According to r2SCAN meta-GGA, Ta3Sb(PO4)6 in R3 has a vibrational entropy at 50 K of 58 J/(mol K), a vibrational entropy at 100 K of 170 J/(mol K), a vibrational entropy at 200 K of 398 J/(mol K), a vibrational entropy at 298 K of 595 J/(mol K), a vibrational entropy at 600 K of 1047 J/(mol K) and a vibrational entropy at 1000 K of 1438 J/(mol K).
At the PBEsol+DMFT level, Hf3TiCN3 in Pmmm shows an electronic specific heat coefficient of 7.888 mJ/(mol K²).
According to PBEsol+DMFT, RhPt5 in Cmmm ((010) in-plane biaxial strain of +3%, no out-of-plane cell relaxation) has an electronic specific heat coefficient of 35.508 mJ/(mol K²).
At the r2SCAN meta-GGA level, Y2Fe6Ge3 in P-62m shows a convex hull distance ΔE_hull of 111 meV per atom, a crystal binding energy relative to isolated atoms of 4.64 eV per atom, a DOS(EF) of 0.55 per eV per atom, a bare Sommerfeld coefficient of 14.2 mJ/(mol K²) and a density of 6.82 g/cm^3.
At the r2SCAN meta-GGA level, Al8Ge in I4/mmm shows a convex hull distance ΔE_hull of 68 meV per atom, a crystal binding energy relative to isolated atoms of 3.56 eV per atom, a DOS(EF) of 0.37 per eV per atom, a bare Sommerfeld coefficient of 7.74 mJ/(mol K²) and a density of 3.30 g/cm^3.
According to PBEsol+DMFT, Cu2GaTiS4 in I-4 has an electronic specific heat coefficient of 34.800 mJ/(mol K²).
According to r2SCAN meta-GGA, a-Zr0.59B0.25Ti0.16 (remark: a learned potential made the glass) has a vibrational entropy at 300 K of 3.57 k_B per atom and a ZPE of 43.6 meV per atom.
According to r2SCAN meta-GGA, Mn3Fe2Ge3 in P63/mcm has a convex hull distance ΔE_hull of 15 meV per atom, a crystal binding energy relative to isolated atoms of 3.98 eV per atom, a DOS(EF) of 0.44 per eV per atom, a bare Sommerfeld coefficient of 8.32 mJ/(mol K²) and a density of 7.51 g/cm^3.
According to PBEsol+DMFT, V3GeS8 in Immm has an electronic specific heat coefficient of 73.99 mJ/(mol K²).
At the r2SCAN meta-GGA level, PdGa2 in Fm-3m shows a lowest q = 0 optical phonon frequency ν_opt (minus sign if imaginary) of 155.2 1/cm, an isotropically averaged linear thermal expansion coefficient (TEC) at 300 K of 12.61 ×10⁻⁶ K⁻¹, a Grüneisen parameter at 300 K of 1.808, a constant-pressure heat capacity at 300 K of 74.22 J/(mol K) and an entropy at 298.15 K of 119.01 J/(mol K).
According to r2SCAN+rVV10, NbMoTe4 in Pm has a convex hull distance ΔE_hull of 10 meV per atom, a crystal binding energy relative to isolated atoms of 4.21 eV per atom, a DOS(EF) of 0.16 per eV per atom, a bare Sommerfeld coefficient of 2.28 mJ/(mol K²), a density of 7.39 g/cm^3 and an E_form (SOC) of -0.411 eV per atom.
According to r2SCAN meta-GGA, V2IrGa in Immm has a convex hull distance ΔE_hull of 76 meV per atom, a crystal binding energy relative to isolated atoms of 5.27 eV per atom, a DOS(EF) of 0.44 per eV per atom, a bare Sommerfeld coefficient of 4.16 mJ/(mol K²), a density of 11.05 g/cm^3 and an E_form (SOC) of -0.444 eV per atom.
At the r2SCAN+rVV10 level, melt-quenched amorphous Se0.43S0.31As0.26 (remark: a learned potential made the glass) shows a vibrational entropy at 300 K of 4.70 k_B per atom and a ZPE of 31.0 meV per atom.
At the PBEsol+DMFT level, a (100)-oriented film of CaCo2P2 (thickness ≈ 8 Å, indices referred to the ordered cell, Ba substituted for the outermost Ca) shows an electronic specific heat coefficient of 10.070 mJ/(mol K²).
At the r2SCAN meta-GGA level, YRh4In6 in I-42m shows a convex hull distance ΔE_hull of 89 meV per atom, a crystal binding energy relative to isolated atoms of 4.15 eV per atom, a DOS(EF) of 0.54 per eV per atom, a bare Sommerfeld coefficient of 13.9 mJ/(mol K²) and a density of 8.44 g/cm^3.
According to PBEsol+DMFT, MgScTi4Co6 in I4/mmm has an electronic specific heat coefficient of 44.51 mJ/(mol K²).
At the r2SCAN meta-GGA level, Ta4NiP in I422 shows a convex hull distance ΔE_hull of 9 meV per atom, a crystal binding energy relative to isolated atoms of 7.27 eV per atom, a DOS(EF) of 0.50 per eV per atom, a bare Sommerfeld coefficient of 7.14 mJ/(mol K²), a density of 14.62 g/cm^3 and an E_form (SOC) of -0.632 eV per atom.
At the r2SCAN meta-GGA level, La2NiSi in R3m shows a convex hull distance ΔE_hull of 28 meV per atom, a crystal binding energy relative to isolated atoms of 4.87 eV per atom, a DOS(EF) of 0.34 per eV per atom, a bare Sommerfeld coefficient of 3.20 mJ/(mol K²) and a density of 5.36 g/cm^3.
According to r2SCAN meta-GGA, rhombohedral Y2Fe17 has a convex hull distance ΔE_hull of 12 meV per atom, a crystal binding energy relative to isolated atoms of 4.61 eV per atom, a DOS(EF) of 0.49 per eV per atom, a bare Sommerfeld coefficient of 21.8 mJ/(mol K²) and a density of 7.16 g/cm^3. In the lab, Y2Fe17 (Th2Ni17 type, P63/mmc) shows a density of 7.266 g/cm³ (X-ray density).
At the PBEsol+DMFT level, Ti2CoMg in F-43m shows an electronic specific heat coefficient of 34.188 mJ/(mol K²).
At the r2SCAN meta-GGA level, Sc3PS2 in Immm shows a convex hull distance ΔE_hull of 0.0 meV per atom, a crystal binding energy relative to isolated atoms of 5.59 eV per atom, a DOS(EF) of 0.42 per eV per atom, a bare Sommerfeld coefficient of 5.94 mJ/(mol K²) and a density of 3.52 g/cm^3.
At the r2SCAN meta-GGA level, HoAsO in Imm2 shows a convex hull distance ΔE_hull of 4 meV per atom, a DOS(EF) of 0.13 per eV per atom, a bare Sommerfeld coefficient of 0.93 mJ/(mol K²) and a density of 7.85 g/cm^3.
At the r2SCAN meta-GGA level, CaPd2In7 in I4/mmm shows a convex hull distance ΔE_hull of 15 meV per atom, a crystal binding energy relative to isolated atoms of 3.18 eV per atom, a DOS(EF) of 0.31 per eV per atom, a bare Sommerfeld coefficient of 7.2 mJ/(mol K²) and a density of 7.57 g/cm^3.
At the r2SCAN+rVV10 level, InSeS in P21/c shows a CV,m at 50 K of 25.8 J/(mol K), a CV,m at 100 K of 48.0 J/(mol K), a CV,m at 200 K of 65.1 J/(mol K), a CV,m at 298 K of 70.2 J/(mol K), a CV,m at 600 K of 73.5 J/(mol K) and a CV,m at 1000 K of 74.4 J/(mol K).
At the r2SCAN meta-GGA level, MgCu2Ga in P63/mmc shows a convex hull distance ΔE_hull of 29 meV per atom, a crystal binding energy relative to isolated atoms of 3.27 eV per atom, a DOS(EF) of 0.24 per eV per atom, a bare Sommerfeld coefficient of 2.32 mJ/(mol K²) and a density of 6.26 g/cm^3.
According to r2SCAN, quasi-harmonic to first order, at constant pressure, with the electrons' part, if any, SiN2 in Pa-3 has a heat capacity at constant pressure at 300 K (r2SCAN) of 35.4 J/(mol K).
According to r2SCAN+rVV10, AuSnTe in P3m1 has a convex hull distance ΔE_hull of 28 meV per atom, a crystal binding energy relative to isolated atoms of 3.43 eV per atom, a DOS(EF) of 0.37 per eV per atom, a bare Sommerfeld coefficient of 2.61 mJ/(mol K²), a density of 9.73 g/cm^3 and an E_form (SOC) of -0.163 eV per atom.
According to PBEsol+DMFT, TiFeIrGa in F-43m has an electronic specific heat coefficient of 1.100 mJ/(mol K²).
At the r2SCAN meta-GGA level, ordered Ba0.5Sr0.5 in P-6m2 shows a convex hull distance ΔE_hull of 0.0 meV per atom, a crystal binding energy relative to isolated atoms of 1.95 eV per atom, a DOS(EF) of 0.53 per eV per atom, a bare Sommerfeld coefficient of 1.24 mJ/(mol K²) and a density of 3.03 g/cm^3.
At the r2SCAN+U level, K2CrOF5 in Cmcm shows a CV,m at 50 K of 58.5 J/(mol K), a CV,m at 100 K of 108.9 J/(mol K), a CV,m at 200 K of 162.9 J/(mol K), a CV,m at 298 K of 188.1 J/(mol K), a CV,m at 600 K of 212.4 J/(mol K) and a CV,m at 1000 K of 219.6 J/(mol K).
According to r2SCAN meta-GGA, LiEuYSe3 in C2/m has a convex hull distance ΔE_hull of 16 meV per atom, a crystal binding energy relative to isolated atoms of 4.65 eV per atom, a DOS(EF) of 0.19 per eV per atom, a bare Sommerfeld coefficient of 2.70 mJ/(mol K²) and a density of 5.39 g/cm^3.
According to r2SCAN meta-GGA, SrCu3Zn in Imma has a convex hull distance ΔE_hull of 52 meV per atom, a crystal binding energy relative to isolated atoms of 3.07 eV per atom, a DOS(EF) of 0.45 per eV per atom, a bare Sommerfeld coefficient of 5.30 mJ/(mol K²) and a density of 6.05 g/cm^3.